ScPdZnAl (F-43m) / DFT-r2SCAN / colour CIELAB (L*): 76 / colour CIELAB (a*): 4 / colour CIELAB (b*): 19 / colour CIELAB (C*): 19
TiBiSb (Fmmm) / DFT-r2SCAN / colour CIELAB (L*): 80 / colour CIELAB (a*): 1 / colour CIELAB (b*): -1 / colour CIELAB (C*): 1
Ca2Ni6P3 (P-62m) / DFT-r2SCAN / colour CIELAB (L*): 81 / colour CIELAB (a*): -1 / colour CIELAB (b*): -1 / colour CIELAB (C*): 2
Sc3MgHf2 (P4/mmm) / DFT-r2SCAN / colour CIELAB (L*): 79 / colour CIELAB (a*): -2 / colour CIELAB (b*): 5 / colour CIELAB (C*): 6
inverse Heusler Fe2CoGa / DFT-r2SCAN / colour CIELAB (L*): 82 / colour CIELAB (a*): -2 / colour CIELAB (b*): 5 / colour CIELAB (C*): 5
LaPtZn2Si (Imm2) / DFT-r2SCAN / colour CIELAB (L*): 75 / colour CIELAB (a*): 3 / colour CIELAB (b*): 5 / colour CIELAB (C*): 6
AuAs2 (C2/c) / DFT-r2SCAN / colour CIELAB (L*): 74 / colour CIELAB (a*): -1 / colour CIELAB (b*): -2 / colour CIELAB (C*): 2
Nb3V3Ir2 (R32) / DFT-r2SCAN / colour CIELAB (L*): 85 / colour CIELAB (a*): -1 / colour CIELAB (b*): 4 / colour CIELAB (C*): 4
CaY3Zn4 (P4/mmm) / DFT-r2SCAN / colour CIELAB (L*): 75 / colour CIELAB (a*): 0.00 / colour CIELAB (b*): -1 / colour CIELAB (C*): 1
Ga4SnBi (F-43m) / DFT-r2SCAN / colour CIELAB (L*): 96 / colour CIELAB (a*): 0.00 / colour CIELAB (b*): 0.00 / colour CIELAB (C*): 0.00
YPd3Cu2 (P6/mmm) / DFT-r2SCAN / colour CIELAB (L*): 83 / colour CIELAB (a*): 0.00 / colour CIELAB (b*): 1 / colour CIELAB (C*): 1
SrPtAuIn2 (P4/nmm) / DFT-r2SCAN / colour CIELAB (L*): 87 / colour CIELAB (a*): -5 / colour CIELAB (b*): 8 / colour CIELAB (C*): 9
Ni3Pb2Se2 shandite / DFT-r2SCAN / colour CIELAB (L*): 76 / colour CIELAB (a*): -2 / colour CIELAB (b*): 0.00 / colour CIELAB (C*): 2
ScCuBi2 (P4/nmm) / DFT-r2SCAN / colour CIELAB (L*): 82 / colour CIELAB (a*): 1 / colour CIELAB (b*): 0.00 / colour CIELAB (C*): 1
ordered Pt3In0.75Ga0.25 (P4/mmm) / DFT-r2SCAN / colour CIELAB (L*): 85 / colour CIELAB (a*): -6 / colour CIELAB (b*): 5 / colour CIELAB (C*): 8
Y2Rh3Ge (R-3m) / DFT-r2SCAN / colour CIELAB (L*): 81 / colour CIELAB (a*): 0.00 / colour CIELAB (b*): 1 / colour CIELAB (C*): 1